DFT results

Calculations on BaSrPdPtH8 (Cm) with DFT-PBEsol yield a cell volume per atom of 13 Å3/atom.

With r2SCAN+U, we obtain for Cu₆F₁₁MgO (P1) a cell volume per atom of 12 Å3/atom.

With PET-OMat-S (machine-learned potential), we obtain for CrIr₁₀V (Imm2) a cell volume per atom of 14 Å3/atom.

With DFT (r2SCAN), we obtain for SrI2·2H2O (C2/c) a cell volume per atom of 17 Å3/atom.

With r2SCAN+rVV10, we obtain for AuBr₆Rb₃ (Immm) a cell volume per atom of 35 Å3/atom.

With r2SCAN+rVV10, we obtain for Al₃Cu₂HfNiTi₂ (Amm2) a cell volume per atom of 15 Å3/atom.

With DFT (r2SCAN), we obtain for CuMn3Cr8Se16 (R3m) a cell volume per atom of 21 Å3/atom.

Calculations on As₂CaRhRu (I4̄m2) with DFT (r2SCAN) yield a cell volume per atom of 19 Å3/atom.

With DFT (r2SCAN), we obtain for GeLi₂Te₃ (Cm) (Cm-type ordering) a cell volume per atom of 29 Å3/atom.

With r2SCAN+rVV10, we obtain for KHC2O4 (P21/c) a cell volume per atom of 12 Å3/atom.

With SevenNet-0 (machine-learned potential), we obtain for BiNbO₆Sr₂ (C2/m) a cell volume per atom of 15 Å3/atom.

Calculations on BaCd₅ (P6/mmm) with DFT (LDA) yield a cell volume per atom of 24 Å3/atom.

With hybrid DFT (HSE06), we obtain for Al₄Ni (R3̄m) a cell volume per atom of 15 Å3/atom.

With rVV10, we obtain for As₆GeSn₅ (Cm) a cell volume per atom of 29 Å3/atom.

Calculations on B₄Cr₃Mn (Pmm2) with DFT (r2SCAN) yield a cell volume per atom of 8 Å3/atom.

Calculations on InGaSSe (P63mc) with vdW-DF yield a cell volume per atom of 29 Å3/atom.

With DFT (r2SCAN), we obtain for AlIr₄Sc₃ (Pmmm) a cell volume per atom of 16 Å3/atom.

Calculations on C₂CuN₂Se₂ (C2/m) (at p = 0.5 GPa) with rVV10 yield a cell volume per atom of 18 Å3/atom.

Calculations on CmTiO₃Cl (C2/m) with DFT (r2SCAN) yield a cell volume per atom of 16 Å3/atom.

With r2SCAN+U, we obtain for SrCaMn(PO4)2 (P-1) a cell volume per atom of 13 Å3/atom.

Calculations on Al₂AsGa₄Sb₅ (C2) with DFT (r2SCAN) yield a cell volume per atom of 28 Å3/atom.

Calculations on ordered InP₀.₆As₀.₄ (I4̄m2) with DFT (r2SCAN) yield a cell volume per atom of 27 Å3/atom.

Calculations on Cu₄HfMn (F4̄3m) with DFT (r2SCAN) yield a cell volume per atom of 14 Å3/atom.

Calculations on C₂SSe₂Y₆ (C2/m) with DFT (r2SCAN) yield a cell volume per atom of 22 Å3/atom.